Calculated properties

Crystal; Symmetry; Theory; Remark; Result
Tl2ZnHfS4; C2/m; r2SCAN; -; "unit cell volume 369.6 Å³; number of formula units Z 2"
rhombohedral HfTi₂Fe₉; R3̄m, No. 166; r2SCAN; -; "unit cell volume (hexagonal axes) 481.7 Å³; number of atoms in the cell 36"
tetragonal Mn₂Ir₃Zn; P4/mmm, No. 123; MACE-MPA-0 (machine-learned potential); not the ground state; unit cell volume (6 atoms) 82.78 Å³
tetragonal Rb₂TiBr₂Cl₄; I4/mmm, No. 139; r2SCAN+rVV10; -; "unit cell volume 507.2 Å³; number of formula units Z 2; volume per atom 28.18 Å³"
tetragonal Si₃Ge₂Sn; I4̄m2, No. 119; SevenNet-0 (machine-learned potential); -; "unit cell volume 282.2 Å³; number of formula units Z 2"
anatase-type SnO₂; I4₁/amd, No. 141; revPBE+D3(BJ); -; unit cell volume (Z = 4) 167.4 Å³
tetragonal LaIr₂Ga₂; I4/mmm, No. 139; rev-vdW-DF2; -; unit cell volume (Z = 2) 189.6 Å³
trigonal W₂S₃Se; P3m1, No. 156; rev-vdW-DF2; -; "unit cell volume 109.9 Å³; number of formula units Z 1; volume per atom 18.31 Å³"
TiS2; P63/mmc; LDA; -; "unit cell volume 106.0 Å³; number of formula units Z 2"
orthorhombic LaRh₂Al₁₀; Cmcm, No. 63; r2SCAN; -; "unit cell volume 857.5 Å³; number of atoms in the cell 52"
tetragonal BaTeS₂; P4̄2₁m, No. 113; PBEsol; -; unit cell volume (8 atoms) 204.0 Å³
rhombohedral Bi₂Ti₃(PO₄)₆; R3, No. 146; r2SCAN; -; "unit cell volume (hexagonal axes) 1380 Å³; number of atoms in the cell 105"
Ga2PAs; C2/m; r2SCAN; -; "unit cell volume 346.6 Å³; number of atoms in the cell 16; volume per atom 21.66 Å³"
Sr2RuGa; R3m; PBEsol; -; "unit cell volume (hexagonal axes) 380.2 Å³; number of formula units Z 3"
kesterite Cu2ZnSnSe4; I-4; SG4; -; "unit cell volume 362.2 Å³; number of formula units Z 2"
monoclinic ordered Sn₀.₅Ge₀.₅S₁.₂₅Se₀.₇₅; Cm, No. 8; SevenNet-l3i5 (machine-learned potential); -; "unit cell volume 573.1 Å³; number of atoms in the cell 24"
CuAu-ordered CuInS2; P-4m2; HISS; -; "unit cell volume (Z = 1) 84.94 Å³; volume per atom 21.24 Å³"
trigonal SnSi₂; P3m1, No. 156; PBEsol; -; "unit cell volume (Z = 4) 294.0 Å³; volume per atom 24.50 Å³"
cubic Cr₃IrN; Pm3̄m, No. 221; r2SCAN; doubtful; "unit cell volume 57.88 Å³; number of atoms in the cell 5"
TiNb2B2; P4/mbm; PBEsol; -; "unit cell volume 120.1 Å³; number of formula units Z 2"
monoclinic AlBO₃; C2/c, No. 15; r2SCAN; -; "unit cell volume 299.6 Å³; number of atoms in the cell 40; volume per atom 7.490 Å³"
orthorhombic CaHg₂Se₂S; Cmc2₁, No. 36; r2SCAN+rVV10; -; "unit cell volume 710.2 Å³; number of formula units Z 4"
rock-salt InN; Fm-3m; SCAN; -; "unit cell volume 100.3 Å³; number of atoms in the cell 8"
BaPtZn2Sn; I4mm; r2SCAN; -; "unit cell volume 232.5 Å³; number of atoms in the cell 10"
GaTaO4; Pnc2; SevenNet-l3i5 (machine-learned potential); -; unit cell volume (12 atoms) 132.1 Å³
hexagonal YbCuSi; P6₃/mmc, No. 194; r2SCAN; -; unit cell volume (6 atoms) 112.1 Å³
YNbO4; Cmmm; r2SCAN; -; "unit cell volume (Z = 2) 159.0 Å³; volume per atom 13.25 Å³"
ThAl2Pt; Cmcm; r2SCAN; -; unit cell volume (Z = 4) 323.3 Å³
α-Cr; -; PET-OMat-S (machine-learned potential); -; "unit cell volume 23.15 Å³; number of atoms in the cell 2"
Na2Gd3VW4O20; I-4; r2SCAN; -; unit cell volume (120 atoms) 1530 Å³
hexagonal WC; P6̄m2, No. 187; PET-MAD-S 1.6 (machine-learned potential); -; unit cell volume (Z = 1) 21.07 Å³
orthorhombic Rb₂AgVS₄; Fddd, No. 70; r2SCAN+rVV10; -; "unit cell volume 1760 Å³; number of atoms in the cell 64; volume per atom 27.50 Å³"